With r2SCAN meta-GGA, we obtain for tetragonal Al3Ga4AuBa2 (P-4m2) an interband ε2 averaged over 800–2500 nm of 30.

With r2SCAN+rVV10, we obtain for rhombohedral lead sesquioxide (R-3) a NN Pb–O separation of 2.17 Å.

With r2SCAN meta-GGA, we obtain for La2GaAl3 (Pmm2) a La 5d PDOS at EF (states/eV/La atom) of 0.93, a La 4f PDOS at EF (states/eV/La atom) of 0.054, a Ga 4s PDOS at EF (states/eV/Ga atom) of 0.010, a Ga 4p PDOS at EF (states/eV/Ga atom) of 0.23 and an Al 3p PDOS at EF (states/eV/Al atom) of 0.24.

With r2SCAN meta-GGA, we obtain for tetragonal Pt7MnGe2 (I4/mmm) (remark: metallic, and in good metals electrons carry most of the heat) a K/G of 3.30, a longitudinal wave velocity of 4.22 km/s, a speed of sound (transverse waves) of 1.96 km/s, an average sound speed v_avg of 2.21 km/s, a characteristic Debye temperature Θ of 261 K and a glass limit of κ_lat of 0.71 W/(m K).